[r2SCAN with HSE06 band edges] c-In2O3, In-site Hf, on the 24d position, fractional coordinates 0.28, 0, 0.25 (remark: further charges may be stable; Its formation energy is below zero at every Fermi level, so either the crystal takes up this defect in bulk, or a competing phase that would limit it isn't listed): transition level below conduction band (+1/0) = 0.03 eV
[HSE] chalcopyrite AlAgS2, S-site P: transition level below conduction band (+1/0) = 3.04 eV, transition level above valence band (0/-1) = 1.42 eV, transition level below conduction band (0/-1) = 1.73 eV
[r2SCAN with HSE06 band edges] MgBaO2 in #63, Mg-site Cr: transition level below conduction band (+4/+3) = 4.54 eV, transition level above valence band (+3/+2) = 0.77 eV, transition level below conduction band (+3/+2) = 3.91 eV, transition level above valence band (+2/+1) = 2.63 eV, transition level below conduction band (+2/+1) = 2.05 eV
[r2SCAN with HSE06 band edges] MgCd3O4 in Pmmm, Al on Mg's site (remark: further charges may be stable): transition level below conduction band (+1/0) = 0.00 eV
[r2SCAN with HSE06 band edges] Ca6SnO8 in Fm-3m, interstitial O: transition level below conduction band (+2/+1) = 4.45 eV, transition level above valence band (+1/0) = 1.06 eV, transition level below conduction band (+1/0) = 3.85 eV, transition level above valence band (0/-1) = 3.25 eV, transition level below conduction band (0/-1) = 1.65 eV
[DD-RSH-CAM] La4Si2O7S3 in I41/amd, La vacancy, site 16h at 0 0.01 0.34 (remark: further charges may be stable): transition level below conduction band (+3/+1) = 3.65 eV, transition level above valence band (+1/-3) = 1.52 eV, transition level below conduction band (+1/-3) = 2.92 eV